DFT results

| compound | symmetry | method | result |
|---|---|---|---|
| U4Sb4BiAs3 | I-42m | PBEsol | volume of the unit cell (24 atoms) 575.6 Å³ |
| copper bismuth oxide (Cu4Bi2O) | P21/m | r2SCAN+rVV10 | cell volume V 707.3 Å³; number of atoms in the cell 42 |
| scandium tantalum nitride (ScTaN2) | I41/amd | r2SCAN | cell volume (Z = 4) 172.0 Å³ |
| Ta2TiC3 | P-3m1 | PBEsol | conventional cell volume 63.70 Å³; number of formula units Z 1 |
| uranyl selenate | P21/c | r2SCAN | unit cell volume (Z = 4) 503.0 Å³ |
| Al5Sb3As2 | Cm | PBEsol | volume of the unit cell 529.6 Å³; number of formula units Z 2 |
| Cu2Sb | P4/nmm | r2SCAN | unit cell volume (6 atoms) 96.84 Å³ |
| Zn3TiRh4 intermetallic | P4/mmm | PET-OMAD-S (machine-learned potential) | unit cell volume 106.6 Å³; number of atoms in the cell 8 |
| cesium silver iridium fluoride (Cs2AgIrF6) | Fm-3m | r2SCAN | volume of the conventional unit cell 704.0 Å³; number of atoms in the cell 40; volume per atom 17.60 Å³ |
| Ga5Ge2Bi | Pm | r2SCAN | volume of the conventional unit cell 371.7 Å³; number of formula units Z 2; volume per atom 23.23 Å³ |
| SrCu2GeS2Se2 | C2 | HSE06 | unit cell volume 367.1 Å³; number of atoms in the cell 16 |
| gallium oxide (Ga4O3) | R-3m | r2SCAN | cell volume (hexagonal axes, 21 atoms) 310.6 Å³ |
| MgGa2As2 | R-3m | WC | volume of the conventional unit cell (hexagonal axes) 324.2 Å³; number of formula units Z 3 |
| NbNi4Zn3 intermetallic | R-3m | r2SCAN | unit cell volume (hexagonal axes, 24 atoms) 295.4 Å³ |
| barium tin oxide (BaSnO2) | P4mm | r2SCAN | unit-cell volume 74.42 Å³; number of formula units Z 1 |
| ZrSSe | P3m1 | PBE+D3(BJ) | conventional cell volume 207.8 Å³; number of formula units Z 3 |